First-principles data

cubic Ga4P3N (P-43m) / PBE / cell volume V (8 atoms) 146.4 Å³ / volume per atom 18.30 Å³
CsBeAuS2 (Cmme) / r²SCAN+rVV10 / cell volume V 473.0 Å³ / number of atoms in the cell 20
Ni2ZrAl (Fm-3m) / PBE / cell volume V (Z = 4) 230.4 Å³
trigonal IrNi3Cu2 (P-3m1) / HSEsol (remark: doubtful) / cell volume V 141.2 Å³ / number of formula units Z 2 / volume per atom 11.76 Å³
tetragonal SnSiC2 (I-42d) / PBE / cell volume V 209.6 Å³ / number of formula units Z 4
monoclinic CoAgCu4 (Cm) / PBE / cell volume V (12 atoms) 154.3 Å³
orthorhombic CaLaNi2Si4 (Amm2) / r²SCAN+rVV10 / cell volume V 275.9 Å³ / number of formula units Z 2
Pd2CoNi3Sn8 (P1) / HSE06 / cell volume V 258.7 Å³ / number of atoms in the cell 14